Computed values

Task: estimate the DFT (PBEsol) result for K2NaLiZn2Se4 [C222] (on the lattice of K2NaLiZn2Te4) (remark: without LO-TO splitting).
Answer: ω_max(Γ) 350 cm⁻¹

Task: estimate the DFT (r2SCAN) result for Co₃In₂Ge₂ [C2/m].
Answer: magnetization M 0.00 μ_B/atom

Task: estimate the r²SCAN+rVV10 with HSE06 band edges result for a SnS/Bi₂Te₃ heterobilayer (remark: unreliable, as it has next to no gap; this method failed a lab check: barrier for holes).
Answer: valence band offset of the bottom layer with respect to the top layer -0.412 eV

Q: What does r²SCAN+rVV10 shifted to the HSE06 gap give for KErTe₂ [R3̄m] (remark: 4f levels left out)?
A: The calculated onset–gap separation (E_onset − E_gap) is 1.13 eV, the absorption threshold for vertical transitions at α = 10 μm⁻¹ is 3.11 eV, the direct absorption coefficient at 589 nm is 0.00 per μm and the ideal solar cell efficiency for a 0.5 μm thick absorber with direct absorption only is 2.1 %.

Q: What does DFT (r2SCAN) give for MoNi₂Si₂ [P4/mbm]?
A: The spectral position of the reflectivity minimum is 660 nm and the dip reflectivity R_dip is 43 %.

Task: estimate the DFT (r2SCAN) result for Hf₂Cu₂Al [P4/mbm].
Answer: Hf 5d partial density of states at the Fermi level per eV per Hf atom 0.85, Cu 3d partial density of states at the Fermi level per eV per Cu atom 0.12 and Al 3p partial density of states at the Fermi level per eV per Al atom 0.17

Q: What does r²SCAN+rVV10 give for Cs₂AgNbS₄ [Fddd]?
A: The cesium electric field gradient (Vzz) is 6.95 ×10²¹ V/m², the η of the EFG at Cs is 0.97, the absolute value of the nuclear quadrupole coupling constant of cesium is 0.576 MHz, the highest Cs NQR frequency is 0.111 MHz, the silver electric field gradient (Vzz) is -5.34 ×10²¹ V/m² and the η of the EFG at Ag is 0.20.

Task: estimate the r²SCAN+D3(BJ) result for BiScO₃ [R3̄].
Answer: wavenumber of the lowest-lying optical phonon at the Brillouin zone centre (negative if imaginary) 103.7 cm⁻¹

Q: What does r²SCAN+rVV10 give for Cu₂CrS₄ [I4̄2m] (temp. 300 K)?
A: The median speed of heat-carrying phonons along the highest-κ direction is 2.4 km s⁻¹ and the median heat-carrier lifetime in the most thermally conductive direction is 13 ps.

Q: What does r²SCAN+rVV10 give for La₆MnSb₂ [P6̄2m] (remark: metallic, and in good metals electrons carry most of the heat)?
A: The B/G is 1.86, the P-wave velocity VP is 3.37 km s⁻¹, the speed of sound (transverse waves) is 1.89 km s⁻¹, the average sound speed v_avg is 2.10 km s⁻¹, the Debye characteristic temperature is 196 K and the theoretical minimum κL is 0.39 W m⁻¹ K⁻¹.

Q: What does r²SCAN+rVV10 give for C₁₆H₂₄N₂NiO₁₀S₂ [P1̄]?
A: The me* is 34.00 m_e.

Task: estimate the hybrid DFT (HSE06) result for a random solid solution of Cr₀.₁₁₉Mo₀.₈₈₁Si₂ [P6₂22].
Answer: calculated Eg^dir 1.18 eV and calculated Eg bowing factor -0.38 eV

Q: What does r²SCAN+U give for Cs₄UCl₇ [C2/m]?
A: The size of the spin moment per uranium atom with spin-orbit interaction included is 2.59 μ_B and the spin contribution to the total magnetic moment with SOC is 2.90 μB per formula unit.

Q: What does PET-OMAD-S (machine-learned potential) give for Nb2PtAl3 [Cmmm] (-1% biaxial strain in the (001) plane)?
A: The wavenumber of the lowest-lying optical phonon at the Brillouin zone centre (negative if imaginary) is 91.01 cm⁻¹.

Q: What does r²SCAN+U give for LiNbO3-type MnSnO₃?
A: The G is 81 GPa and the Young's modulus of elasticity is 212 GPa.

Task: estimate the hybrid DFT (HSE06) result for C₁₀H₁₈O₆ [P2₁/c].
Answer: calculated Eg^dir 7.00 eV and calculated band gap in the presence of spin-orbit coupling 6.73 eV